Computed values

With MS2, we obtain for CaFeSi2O6 in C2/c a unit cell volume of 424.8 Å³ and a number of formula units Z of 4.
With r²SCAN+SOC, we obtain for Ta2NbIr in P42/mmc a cell volume V of 136.0 Å³, a number of formula units Z of 2 and a volume per atom of 17.00 Å³.
Calculations on MgZrN2 in I41/amd with r²SCAN+rVV10 yield a unit cell volume of 181.9 Å³ and a number of formula units Z of 4.
Calculations on tetragonal Cr1 Nb1 O4 in I-4m2 with PBEsol yield a unit cell volume of 141.9 Å³ and a number of atoms in the cell of 12.
Calculations on orthorhombic Ba2 In2 Se5 in Pbca with BEEF-vdW yield a cell volume V of 2369 Å³ and a number of atoms in the cell of 72.
Calculations on orthorhombic Bi1 Mg1 Pb2 Sb1 in Cmc21 with r2SCAN yield a cell volume (20 atoms) of 645.9 Å³ and a volume per atom of 32.29 Å³.
Calculations on tetragonal In2 O2 Te1 in I4/mmm with SCAN+rVV10 yield a cell volume V (10 atoms) of 173.8 Å³.
With r2SCAN, we obtain for trigonal Bi1 Nb6 Te8 in P-3 a volume of the conventional unit cell (15 atoms) of 367.7 Å³.
Calculations on B2 ScAg in Pm-3m with LAK yield a volume of the conventional unit cell (Z = 1) of 42.31 Å³ and a volume per atom of 21.16 Å³.
With PBE, we obtain for orthorhombic B2 Co7 Fe8 Mn2 in Cmmm a unit cell volume (Z = 2) of 412.3 Å³.
With LDA, we obtain for tetragonal Ag8 Sn1 in I4/mmm a conventional cell volume of 300.5 Å³ and a number of formula units Z of 2.
Calculations on 1T-SnSe2 with r²SCAN+rVV10 yield a volume of the conventional unit cell of 78.99 Å³ and a number of formula units Z of 1.
With rev-vdW-DF2, we obtain for palmierite-type Sr3V2O8 a volume of the unit cell (hexagonal axes, Z = 3) of 552.2 Å³ and a volume per atom of 14.16 Å³.
With r2SCAN, we obtain for monoclinic Pb1 Si3 in C2/m a unit cell volume of 386.7 Å³ and a number of formula units Z of 4.
Calculations on tetragonal S2 Sc2 Sn1 Te2 in I-4m2 with PET-MAD-S 1.6 (machine-learned potential) yield a cell volume of 369.2 Å³ and a number of formula units Z of 2.
Calculations on CsSbCl6 in R-3 with PBE yield a cell volume V (hexagonal axes) of 834.5 Å³ and a number of formula units Z of 3.